[AM05] W3Ta5 in Cmmm: volume of the conventional unit cell (Z = 2) = 267.9 Å³, volume per atom = 16.74 Å³
[optPBE-vdW] LiK2Sb in Cmcm: volume of the conventional unit cell = 572.9 Å³, number of atoms in the cell = 16, volume per atom = 35.80 Å³
[PET-OMat-S (machine-learned potential)] Mo2V in P-3m1: volume of the conventional unit cell = 44.91 Å³, number of atoms in the cell = 3
[MACE-MPA-0 (machine-learned potential)] CoZr2 in I4/mcm: volume of the conventional unit cell = 221.6 Å³, number of atoms in the cell = 12
[revTPSS] rocksalt zirconium mononitride in Fm-3m: volume of the conventional unit cell (8 atoms) = 96.22 Å³, volume per atom = 12.03 Å³
[r2SCAN+D3(BJ)] C7H3F2P in P21/m: volume of the conventional unit cell (26 atoms) = 337.8 Å³
[r2SCAN+SOC] CuSr in R-3m: volume of the conventional unit cell (hexagonal axes) = 373.6 Å³, number of formula units Z = 6
[GGA-PBEsol] Pt8Co2Mn in C2/m: volume of the conventional unit cell (Z = 2) = 310.8 Å³, volume per atom = 14.13 Å³
[r²SCAN] YPdGe in Imm2: volume of the conventional unit cell (Z = 12) = 700.2 Å³
[r²SCAN] PbSi3C3Sn in Pm: volume of the conventional unit cell (Z = 2) = 249.1 Å³
[LDA] SnNbSe3Te in P3m1: volume of the conventional unit cell = 138.4 Å³, number of formula units Z = 1
[r2SCAN-L] RuGe in Pm-3m: volume of the conventional unit cell = 27.85 Å³, number of atoms in the cell = 2
[SCAN] strontium dihydroxide in Pnma: volume of the conventional unit cell (20 atoms) = 229.0 Å³, volume per atom = 11.45 Å³
[r²SCAN] Ag2InSbSe4 in Cmme: volume of the conventional unit cell = 741.5 Å³, number of formula units Z = 4
[r²SCAN] Mn2Pr4As5 in P-3m1: volume of the conventional unit cell = 278.7 Å³, number of formula units Z = 1
[SevenNet-0 (machine-learned potential)] IrO2 in Pa-3: volume of the conventional unit cell (Z = 4) = 120.1 Å³
[r²SCAN] Cu2Ca3Ge2 in Pbcm: volume of the conventional unit cell = 595.3 Å³, number of formula units Z = 4
[PET-OMAD-S (machine-learned potential)] GaZnRbBr6 in P312: volume of the conventional unit cell (Z = 1) = 293.1 Å³
[r²SCAN] AlAg4Sc5 in P4/mmm: volume of the conventional unit cell (10 atoms) = 198.4 Å³
[GGA-PBEsol] SC16 aluminium arsenide: volume of the conventional unit cell (Z = 8) = 335.7 Å³
[PET-OMAD-S (machine-learned potential)] ZnSbAs2 in Cm: volume of the conventional unit cell (8 atoms) = 173.1 Å³, volume per atom = 21.64 Å³
[r²SCAN] silver(I) nitrate in R3m: volume of the conventional unit cell (hexagonal axes) = 183.2 Å³, number of formula units Z = 3
[r2SCAN+U] UBaKBr6 in P-31c: volume of the conventional unit cell = 753.1 Å³, number of formula units Z = 2
[r²SCAN] SrNb2O11P2 in R-3c: volume of the conventional unit cell (hexagonal axes, 96 atoms) = 1256 Å³